DFT results

| Formula | Space group | Method | Remark | Volume of the conventional unit cell [Å³] | Number of atoms in the cell | Volume per atom [Å³] |
|---|---|---|---|---|---|---|
| TiGe | P63/mmc | r2SCAN | doubtful | 85.56 | 4 | 21.39 |